Calculated properties

1. NaSr3O3F (I-43m): DFT (PBEsol) net moment 0.00 μB/formula unit
2. Sc6Zr3In (P21/m): r2SCAN meta-GGA net moment 0.1 μB/formula unit
3. AlAsO4 (#65): r²SCAN+rVV10 net moment 0.00 μB/formula unit
4. Y5Hg2Te2 (Cmce): r²SCAN+rVV10 net moment 0.96 μB/formula unit
5. orthorhombic CrB: BEEF-vdW net moment 0.00 μB/formula unit
6. Ta5TiC4 (#12): r2SCAN meta-GGA net moment 0.00 μB/formula unit
7. Co2RbAs2 (#139): r2SCAN meta-GGA net moment 0.00 μB/formula unit
8. Nb2FeSr3O9 (#164): r2SCAN meta-GGA (remark: another spin order may be lower) net moment 4.00 μB/formula unit
9. BiGaLaSb (#20): r²SCAN+rVV10 net moment 0.00 μB/formula unit
10. RbNbF6 (I41): DFT (PBE) net moment 0.00 μB/formula unit
11. L12 Co3V: r2SCAN meta-GGA net moment 1.8 μB/formula unit
12. ZnLa2Sb4 (#115): r2SCAN meta-GGA net moment 0.00 μB/formula unit
13. PuCu2Ba3O9 (#12): r2SCAN meta-GGA net moment 0.00 μB/formula unit
14. CuNbS3 (Pnma): r²SCAN+rVV10 net moment 0.00 μB/formula unit
15. PuBa2RbO6 (#14): r2SCAN meta-GGA net moment 1.0 μB/formula unit
16. MnSe2O5 (C2/c): r²SCAN+U net moment 0.00 μB/formula unit